wurtzite cadmium sulfide (P63mc)
functional: PET-OMAD-S (machine-learned potential)
unit-cell volume: 99.01 Å³
number of formula units Z: 2

Tl3SBr (C2/m)
functional: r²SCAN+rVV10
unit-cell volume (Z = 4): 627.2 Å³
volume per atom: 31.36 Å³

Zn4Te3S (P-43m)
functional: MACE-MPA-0 (machine-learned potential)
unit-cell volume: 218.2 Å³
number of formula units Z: 1

HfZr2SnO8 (Amm2)
functional: DFT-PBEsol
unit-cell volume (Z = 2): 267.9 Å³

K2Th(BO3)2 (R-3m)
functional: DFT-r2SCAN
unit-cell volume (hexagonal axes): 485.1 Å³
number of formula units Z: 3

Ni8In3Bi (P-6m2)
functional: MACE-MPA-0 (machine-learned potential)
unit-cell volume: 174.0 Å³
number of atoms in the cell: 12
volume per atom: 14.50 Å³

MgSn2O3 (C2/m)
functional: DFT-PBEsol
unit-cell volume (Z = 4): 403.8 Å³
volume per atom: 16.82 Å³

BeZnSeTe (R3m)
functional: PBEsol0
unit-cell volume (hexagonal axes, 12 atoms): 263.7 Å³
volume per atom: 21.97 Å³

GaBP2 (P3m1)
functional: DFT-PBEsol
unit-cell volume (4 atoms): 62.20 Å³

LaPtGaN (P4/nmm)
functional: DFT-HSE06
unit-cell volume (Z = 2): 140.5 Å³
volume per atom: 17.56 Å³

ErNiAl (P-62m)
functional: SevenNet-l3i5 (machine-learned potential)
unit-cell volume: 159.2 Å³
number of formula units Z: 3

Zn2SiGeN4 (Pc)
functional: MACE-MPA-0 (machine-learned potential)
unit-cell volume (16 atoms): 179.8 Å³

Ba2HfO4 (I4/mmm)
functional: r²SCAN+rVV10
unit-cell volume (14 atoms): 231.4 Å³

YSc2Al2N5 (Cm)
functional: PET-OMAD-S+D3(BJ) (machine-learned potential)
unit-cell volume: 210.0 Å³
number of formula units Z: 2

TiTaRu2 (P4/mmm)
functional: PET-MAD-S 1.6 (machine-learned potential)
unit-cell volume (4 atoms): 61.02 Å³

iron platinum (FePt) (Pm-3m)
functional: DFT-PBE
remark: not the ground state
unit-cell volume (Z = 1): 28.56 Å³
volume per atom: 14.28 Å³

In2SeS (R3m)
functional: r²SCAN+rVV10
unit-cell volume (hexagonal axes): 334.4 Å³
number of atoms in the cell: 12

Zn3TiRh4 (P4/mmm)
functional: DFT-PBEsol
unit-cell volume: 106.8 Å³
number of formula units Z: 1

Gd2AlGe2 (C2/c)
functional: DFT-r2SCAN
unit-cell volume: 433.4 Å³
number of formula units Z: 4

YAgS2 (P2/m)
functional: DFT-r2SCAN
unit-cell volume (8 atoms): 186.9 Å³
volume per atom: 23.37 Å³

K2Na2SSe (P4mm)
functional: MS2
unit-cell volume: 162.8 Å³
number of atoms in the cell: 6
volume per atom: 27.13 Å³

Mg2Cd2Zn2SeS5 (P1)
functional: SevenNet-l3i5 (machine-learned potential)
unit-cell volume (Z = 1): 283.6 Å³
volume per atom: 23.64 Å³

CoPdSi (F-43m)
functional: DFT-PBEsol
unit-cell volume (12 atoms): 161.7 Å³

Ba3Sn2Te7 (I4/mmm)
functional: DFT-r2SCAN
unit-cell volume: 916.0 Å³
number of formula units Z: 2
volume per atom: 38.17 Å³